DFT results

trigonal K$_2$PbSnSb$_2$ [#156] was studied in DFT-LDA, where its volume of the conventional unit cell (6 atoms) equals 207.1 Å³.
Within SevenNet-l3i5 (machine-learned potential), tetragonal BaCaMo$_2$O$_8$ [#82] is found to have a unit cell volume of 374.2 Å³ and a number of formula units Z of 2.
orthorhombic SiGe [#69] was studied in DFT (PBEsol), where its conventional cell volume (16 atoms) equals 360.3 Å³ and its volume per atom equals 22.52 Å³.
Within r2SCAN meta-GGA, orthorhombic CsEuZnO$_3$ [#63] is found to have a unit cell volume of 451.0 Å³, a number of formula units Z of 4 and a volume per atom of 18.79 Å³.
orthorhombic TaMo$_3$ [#65] was studied in DFT-LDA, where its unit-cell volume (Z = 2) equals 123.9 Å³.
Within r2SCAN meta-GGA, rhombohedral Ga$_4$BAs$_4$Sb [#160] is found to have a volume of the conventional unit cell (hexagonal axes) of 663.9 Å³ and a number of atoms in the cell of 30.
Cr3C2 [Cmcm] was studied in DFT (PBEsol), where its conventional cell volume (Z = 4) equals 173.5 Å³ and its volume per atom equals 8.676 Å³.
Al4AsP3 [Pm-3m] was studied in DFT (PBEsol), where its unit cell volume equals 131.9 Å³, its number of formula units Z equals 1 and its volume per atom equals 16.49 Å³.
tetragonal HfNi$_{15}$Sb$_4$ [#123] was studied in r2SCAN meta-GGA, where its cell volume equals 251.8 Å³ and its number of atoms in the cell equals 20.
perovskite SrMoO$_3$ [#221] was studied in MACE-MPA-0 (machine-learned potential), where its unit cell volume equals 68.05 Å³, its number of atoms in the cell equals 5 and its volume per atom equals 13.61 Å³.
CaPbCdO2Br2 [Cm] was studied in r2SCAN meta-GGA, where its unit cell volume (14 atoms) equals 309.9 Å³.
Within r2SCAN+rVV10, monoclinic Bi$_3$InTe$_4$ [#6] is found to have a unit cell volume (Z = 3) of 812.9 Å³.
Within r2SCAN meta-GGA, orthorhombic ScIn$_2$AlN$_4$ [#65] is found to have a unit-cell volume (16 atoms) of 181.8 Å³.
monoclinic InGa$_2$P$_2$Sb [#8] was studied in DFT (PBEsol), where its unit cell volume equals 583.0 Å³, its number of formula units Z equals 4 and its volume per atom equals 24.29 Å³.
tetragonal SiO$_2$ [#82] was studied in rigid-ion Morse (force field) (remark: doubtful), where its unit cell volume equals 383.9 Å³, its number of atoms in the cell equals 24 and its volume per atom equals 15.99 Å³.
Within r2SCAN meta-GGA, monoclinic Na$_2$CoFeO$_6$ [#12] is found to have a unit-cell volume of 195.0 Å³ and a number of formula units Z of 2.
Within r2SCAN meta-GGA, rhombohedral Sc$_4$MgAgIn$_2$ [#166] is found to have a unit cell volume (hexagonal axes) of 523.0 Å³, a number of formula units Z of 3 and a volume per atom of 21.79 Å³.
DyCrO$_4$ zircon was studied in r2SCAN meta-GGA, where its unit cell volume equals 314.2 Å³ and its number of atoms in the cell equals 24.
Within DFT-LDA, anatase TiO$_2$ [#141] is found to have a cell volume V of 132.3 Å³, a number of atoms in the cell of 12 and a volume per atom of 11.03 Å³.
cubic GaNb$_4$S$_8$ [#216] was studied in HSE06 hybrid DFT, where its volume of the unit cell (Z = 4) equals 995.8 Å³.
Within r2SCAN+rVV10, monoclinic Na$_2$ZrSn$_3$Se$_6$ [#12] is found to have a unit cell volume of 614.2 Å³ and a number of formula units Z of 2.
Within r2SCAN meta-GGA, monoclinic Ni$_2$Sb$_3$Te [#6] is found to have a volume of the conventional unit cell of 129.5 Å³ and a number of formula units Z of 1.
monoclinic GaVO$_4$ [#12] was studied in r2SCAN meta-GGA, where its unit cell volume equals 271.4 Å³ and its number of formula units Z equals 4.
Cu2ZnB2O6 [P21/c] was studied in r2SCAN meta-GGA, where its cell volume (44 atoms) equals 447.0 Å³.
orthorhombic Sr$_3$Au$_7$Ge$_4$ [#44] was studied in r2SCAN meta-GGA, where its unit-cell volume (Z = 2) equals 594.4 Å³ and its volume per atom equals 21.23 Å³.
Within r2SCAN meta-GGA, tetragonal VSi$_2$ [#139] is found to have a cell volume of 75.33 Å³ and a number of atoms in the cell of 6.
monoclinic Ag$_2$MoI$_4$O$_{14}$ [#15] was studied in r2SCAN meta-GGA, where its cell volume equals 1240 Å³, its number of atoms in the cell equals 84 and its volume per atom equals 14.76 Å³.
hexagonal B$_2$NP [#187] was studied in rev-vdW-DF2, where its volume of the conventional unit cell equals 52.61 Å³, its number of atoms in the cell equals 4 and its volume per atom equals 13.15 Å³.
high-temperature hexagonal BaAl$_2$O$_4$ was studied in r2SCAN meta-GGA, where its volume of the conventional unit cell (Z = 2) equals 208.6 Å³.
SiS2-type BeCl$_2$ was studied in r2SCAN+rVV10, where its cell volume (Z = 4) equals 257.8 Å³ and its volume per atom equals 21.48 Å³.
Within DFT (PBEsol), orthorhombic MoAg [#51] is found to have a volume of the unit cell of 63.18 Å³, a number of atoms in the cell of 4 and a volume per atom of 15.79 Å³.
Within revPBE, orthorhombic Cr$_3$B$_4$ [#71] is found to have a cell volume (14 atoms) of 113.1 Å³.